First-principles data

Rb$_{2}$LaInO$_{4}$ in P2/m / vdW-DF-cx / cell volume: 140.8 Å³ / number of formula units Z: 1 / volume per atom: 17.60 Å³
HfGeSi4N8 in I-4 / PBE / cell volume (28 atoms): 306.1 Å³
Sc$_{2}$TaCo in Imm2 / PBEsol / cell volume: 140.9 Å³ / number of atoms in the cell: 8
LiCdCl$_{3}$ in C2/m / r2SCAN+D3(BJ) / cell volume: 487.6 Å³ / number of atoms in the cell: 20
TlAl2AsO6 in P-3 / r2SCAN+rVV10 / cell volume (Z = 2): 243.4 Å³ / volume per atom: 12.17 Å³
Cu$_{2}$PbSnS$_{5}$ in P3m1 / LDA / cell volume (9 atoms): 163.0 Å³
CsRbPaF$_{7}$ in P2/c / r2SCAN+rVV10 / cell volume: 413.4 Å³ / number of atoms in the cell: 20 / volume per atom: 20.67 Å³
SrCdZn$_{2}$S$_{4}$ in I-42m / r2SCAN / cell volume: 392.0 Å³ / number of atoms in the cell: 16
Ti$_{2}$CAs in P6$_{3}$/mmc / r2SCAN / cell volume: 106.1 Å³ / number of atoms in the cell: 8
BaAg$_{2}$SnS$_{2}$Te$_{2}$ in C2 / r2SCAN / cell volume (Z = 2): 481.0 Å³
Mn2SeTe in P-4m2 / PBE (remark: not the ground state) / cell volume: 116.9 Å³ / number of atoms in the cell: 4
PtTeSe$_{4}$ in P-1 / r2SCAN+rVV10 / cell volume (Z = 1): 148.2 Å³ / volume per atom: 24.70 Å³
MgAgZn in Imma / PBEsol / cell volume: 205.1 Å³ / number of atoms in the cell: 12
Cs$_{2}$AuBiI$_{6}$ in P4/mmm / PBE / cell volume (Z = 1): 468.7 Å³
LuCuOTe in P4/nmm / r2SCAN / cell volume: 143.5 Å³ / number of formula units Z: 2 / volume per atom: 17.94 Å³
ordered PbTe$_{0.8}$S$_{0.2}$ in R-3m / r2SCAN+rVV10 / cell volume (hexagonal axes): 972.6 Å³ / number of atoms in the cell: 30 / volume per atom: 32.42 Å³